Crystal	Space group	Case	Functional	Remark	Result	observed
F10NbSb	P-1, No. 2	CB electrons	r²SCAN + spin-orbit coupling	The electrons are so heavy that they may hop rather than move in bands, which the calculation assumes	max. power factor/τ (T = 300 K) 2.2 ×10¹⁰ W/(m K² s); max. power factor/τ (T = 600 K) 1.3 ×10¹⁰ W/(m K² s); max. power factor/τ (T = 900 K) 0.93 ×10¹⁰ W/(m K² s)	-
ZnCuSi	F-43m	on the lattice of AuCuSi	SCAN+rVV10	-	density of states within about 0.2 eV of the Fermi energy 0.294 states/eV per atom; average electron speed at the Fermi level 10.87 10⁵ m/s	-
AgBa2O6W	C2/m, No. 12	-	r2SCAN	has imaginary modes	wavenumber of the most imaginary phonon mode -22 1/cm; phonon cutoff frequency 815 1/cm	-
BiBr6CsNa2	R3, No. 146	-	r²SCAN+rVV10	-	cell volume per atom 34.1 Å^3/atom	-
AgSbSe2	C2/c, No. 15	-	r2SCAN	-	shear modulus 15.2 GPa; modulus of elasticity in tension 40.1 GPa; transverse contraction ratio 0.32; mass density 6.49 g/cc; K 35.6 GPa; AU 1.0	AgSbSe2 (halite, Fm-3m): density = 6.6 g/cm³
Pm-3m LuMg(100) on C2/c PaCl5(110)	-	-	r²SCAN+rVV10	this method failed a lab check: work of separation	ideal work of separation 1.64 J m⁻²	-
AlGa2LaPt	Imm2, No. 44	-	PBEsol	-	density of states within about 0.2 eV of the Fermi energy 0.481 states/eV per atom; Hill shear modulus 44.27 GPa; Young's modulus (Voigt–Reuss–Hill average) 115.7 GPa; polycrystalline Poisson's ratio ν (Hill average) 0.307; longitudinal sound velocity vl (polycrystalline) 4.333 km/s; vt (polycrystal) 2.287 km/s	-
Bi4SiTe7	P-3m1, No. 164	-	r²SCAN+rVV10	-	mean Bader charge on bismuth atoms 0.75 e; mean Bader charge on silicon atoms 0.47 e; mean Bader charge on tellurium atoms -0.50 e	-